Computed values

ordered PbSe0.8Te0.2 (space group I4/mmm) was studied in HSE06, where its cell volume V equals 609.8 Å³ and its number of atoms in the cell equals 20.